Calculated properties

Recoil-free γ-ray resonance absorption by tin-119 in Sn₃Al₄Sr₁₁ (Fm3̄m, #225) was studied in DFT-r2SCAN, where its δ(Sn) relative to CaSnO₃ or SnO₂ equals 1.88 mm/s, its ΔEQ(Sn) equals -0.58 mm/s and its (Vxx − Vyy)/Vzz at the Sn site equals 0.04. Recoil-free γ-ray resonance absorption by tin-119 in SnAg₂BaS₄ (I222, #23) was studied in DFT-r2SCAN, where its δ(Sn) relative to CaSnO₃ or SnO₂ equals 1.35 mm/s, its ΔEQ(Sn) equals -0.02 mm/s, its EFG tensor eigenvalue Vzz for Sn equals 0.20 ×10²¹ V/m² and its (Vxx − Vyy)/Vzz at the Sn site equals 0.03.